{"formula": "RuCo4In3", "sg": "No. 123", "xc": "PBEsol+DMFT", "linear specific heat coefficient γ [mJ/(mol K²)]": 70.712}
{"formula": "Zr2Cr2CN3", "sg": "No. 44", "case": "on the lattice of Zr2Mo2CN3", "xc": "PBEsol+DMFT", "linear specific heat coefficient γ [mJ/(mol K²)]": 47.672}